Computed values

Q: What does r2SCAN+rVV10, from the Fermi surface give for KAu8Ga14 (space group P-3m1)?
A: The ⟨ħω_p⟩ is 4.94 eV.

Q: What does r2SCAN give for Ba2MnAlN3 (space group P-1)?
A: The average volume per atom is 16.9 A^3/atom.

Q: What does r2SCAN give for La2Zn4Al3Ge (space group P-4m2)?
A: The worst-axis ρ_0λ is 38.0 ×10⁻¹⁶ Ω m².

Task: estimate the r2SCAN result for ZrCoAu (space group Cmcm).
Answer: log-log slope of magnetic moment versus volume 1.65 and hydrostatic bulk modulus 150 GPa